formula & symmetry & theory & remark & ratio of bulk modulus to shear modulus & speed of sound (longitudinal) [km s⁻¹] & v$_{t}$ [km s⁻¹] & average acoustic velocity [km s⁻¹] & T$_{Debye}$ [K] & minimum phonon thermal conductivity [W/m-K] \\
\hline
Zn$_{3}$Co$_{2}$La & Pmma, #51 & r2SCAN meta-GGA & metallic, and in good metals electrons carry most of the heat & 1.96 & 4.39 & 2.42 & 2.70 & 315 & 0.79 \\
MoCrB2 & I-4m2 & r2SCAN meta-GGA & metallic, and in good metals electrons carry most of the heat & 1.26 & 8.72 & 5.42 & 5.97 & 841 & 2.4 \\